DFT results

SevenNet-l3i5 (machine-learned potential) run on BaNiSn2 in Cmcm finished: volume of the conventional unit cell (Z = 4) = 430.1 Å³, volume per atom = 26.88 Å³
PET-OMat-S (machine-learned potential) run on MgCu2Zn3Si2 in P3m1 finished: volume of the conventional unit cell = 125.1 Å³, number of atoms in the cell = 8
MACE-MPA-0 (machine-learned potential) run on Pb₄SnSSe₄ in C2/m, no. 12 finished: volume of the conventional unit cell = 582.5 Å³, number of atoms in the cell = 20
DFT (PBEsol) run on Sr₃HfNb₂O₉ in Cmmm, no. 65 finished: volume of the conventional unit cell (Z = 2) = 396.7 Å³, volume per atom = 13.22 Å³
PET-MAD-S 1.6 (machine-learned potential) run on HfZrVN₃ in P3m1, no. 156 finished: volume of the conventional unit cell = 65.06 Å³, number of atoms in the cell = 6
DFT (PBEsol) run on LiMg2In3 in P4/mmm finished: volume of the conventional unit cell (Z = 1) = 128.8 Å³
r2SCAN meta-GGA run on MgPt8In2 in Immm finished: volume of the conventional unit cell (22 atoms) = 369.4 Å³
r2SCAN meta-GGA run on BaAs in P1̄, no. 2 finished: volume of the conventional unit cell (Z = 2) = 134.5 Å³
DFT (PBEsol) run on Ca₃BiBrCl₂ in P4/mmm, no. 123 finished: volume of the conventional unit cell (Z = 1) = 215.0 Å³
DFT (PBE) run on elemental tin (Sn) in Pm3̄m, no. 221 finished: volume of the conventional unit cell = 29.30 Å³, number of atoms in the cell = 1
rVV10 run on SiBiTe₃ in R3̄, no. 148 finished: volume of the conventional unit cell (hexagonal axes) = 1030 Å³, number of atoms in the cell = 30
DFT (PBEsol) run on LaAg4In2 in I4/mmm finished: volume of the conventional unit cell = 289.0 Å³, number of formula units Z = 2, volume per atom = 20.65 Å³
DFT (PBEsol) run on Ti₃Co₃Si₂Ge in P6̄, no. 174 finished: volume of the conventional unit cell (Z = 1) = 115.5 Å³
r2SCAN meta-GGA run on Mn₄Si in Immm, no. 71 finished: volume of the conventional unit cell (Z = 2) = 133.1 Å³
DFT (PBEsol) run on Pd2AuTe6 in P-31m finished: volume of the conventional unit cell = 219.4 Å³, number of atoms in the cell = 9
r2SCAN+rVV10 run on Ga₃Se₂S in Cmcm, no. 63 finished: volume of the conventional unit cell = 1133 Å³, number of formula units Z = 8
DFT (PBEsol) run on Cs₄Mg₂Cd₂As₃P in Fmm2, no. 42 finished: volume of the conventional unit cell = 1430 Å³, number of formula units Z = 4, volume per atom = 29.79 Å³
PET-OMat-S (machine-learned potential) run on CoVSi₄ in R3̄m, no. 166 finished: volume of the conventional unit cell (hexagonal axes) = 502.7 Å³, number of atoms in the cell = 36
revPBE0+SOC run on Cd₅S₃SeTe in Imm2, no. 44 finished: volume of the conventional unit cell = 569.7 Å³, number of formula units Z = 2, volume per atom = 28.48 Å³
r2SCAN+SOC run on SrMgZn in P4/nmm, no. 129 finished: volume of the conventional unit cell (Z = 2) = 168.4 Å³
DFT (PBEsol) run on YGa₄ScN₆ in C2/m, no. 12 finished: volume of the conventional unit cell (Z = 2) = 255.4 Å³
r2SCAN+rVV10 run on Li₅BiO in Pna2₁, no. 33 finished: volume of the conventional unit cell = 422.5 Å³, number of formula units Z = 4
r2SCAN+rVV10 run on AlTiSe3 in R3m finished: volume of the conventional unit cell (hexagonal axes) = 340.8 Å³, number of atoms in the cell = 15
r2SCAN+rVV10 run on Tl₃Mn₂CrTe₆ in C2/m, no. 12 finished: volume of the conventional unit cell (Z = 2) = 676.6 Å³
MACE-MPA-0 (machine-learned potential) run on InAg₃O₂ in R3̄m, no. 166 finished: volume of the conventional unit cell (hexagonal axes) = 353.2 Å³, number of atoms in the cell = 18
PET-OMat-S (machine-learned potential) run on VNb₂CN₂ in Amm2, no. 38 finished: volume of the conventional unit cell (Z = 2) = 126.0 Å³
DFT (PBEsol) run on Ba₄SrCaN₂Bi₂ in Cmmm, no. 65 finished: volume of the conventional unit cell = 608.6 Å³, number of atoms in the cell = 20
DFT-LDA run on Ta₄V₃ in P6/mmm, no. 191 finished: volume of the conventional unit cell (7 atoms) = 108.2 Å³
DFT (PBE) run on LiCu₂SbI₆ in P4/m, no. 83 (remark: doubtful) finished: volume of the conventional unit cell = 382.1 Å³, number of atoms in the cell = 10, volume per atom = 38.21 Å³
PET-MAD-S 1.6 (machine-learned potential) run on KAgBiCl₆ in C2, no. 5 finished: volume of the conventional unit cell (18 atoms) = 561.2 Å³, volume per atom = 31.18 Å³
HSE06 hybrid DFT run on Rb2MgClBr3 in Immm finished: volume of the conventional unit cell = 462.4 Å³, number of formula units Z = 2, volume per atom = 33.03 Å³
DFT-LDA run on CuAl2PSe2 in I-4m2 finished: volume of the conventional unit cell (Z = 2) = 246.9 Å³